DFT-HSE06 gives LaScP2O2N4 (C2/c) a calculated least direct gap of 4.80 eV, a calculated band gap with spin-orbit coupling of 4.66 eV, a density of 4.67 g/cm³ and an energy above competing phases of 25 meV/atom. DFT-HSE06 gives CdSb-type zinc monoantimonide a calculated least direct gap of 0.94 eV, a calculated band gap with spin-orbit coupling of 0.60 eV and a calculated least direct gap with spin-orbit coupling of 0.91 eV. Measurements on ZnSb (Pbca) find a band gap of 0.56 eV. DFT-HSE06 gives RbNaMoO4 (P21/m) a calculated least direct gap of 6.03 eV and a calculated band gap with spin-orbit coupling of 6.02 eV. DFT-HSE06 predicts that BaMnV2O8 (C2/m) has a calculated least direct gap of 3.50 eV. r2SCANh gives Cs4Cd6OS7 (P1) a calculated least direct gap of 2.97 eV, a density of 4.61 g/cm³ and an energy above competing phases of 30 meV/atom. DFT-HSE06 predicts that RbV2Br8 (P-1) has a calculated least direct gap of 0.40 eV. DFT-HSE06 gives copper selenate (CuSeO4) (P21/m) a calculated least direct gap of 3.86 eV. DFT-HSE06 gives Cs2Cd(SeO3)2 (R-3m) a calculated least direct gap of 5.52 eV and a calculated band gap with spin-orbit coupling of 5.32 eV. DFT-HSE06 gives FrBe2(BO3)F2 (R32) a calculated least direct gap of 7.31 eV, a calculated band gap with spin-orbit coupling of 7.26 eV and a calculated least direct gap with spin-orbit coupling of 7.30 eV. DFT-r2SCAN predicts that Li6Sb2O7 (P1) has a calculated least direct gap of 3.96 eV and a calculated band gap with spin-orbit coupling of 3.69 eV. DFT-HSE06 gives Sr4Zn3F14 (P-62m) a calculated least direct gap of 7.46 eV and a calculated band gap with spin-orbit coupling of 7.40 eV. GW (G0W0 from r2SCAN) predicts that CdSnAsP (I212121) has a calculated least direct gap of 0.66 eV, a quasiparticle weight at valence top of 0.73, a quasiparticle weight at conduction bottom of 0.75, a calculated band gap with spin-orbit coupling of 0.63 eV and a calculated least direct gap with spin-orbit coupling of 0.63 eV.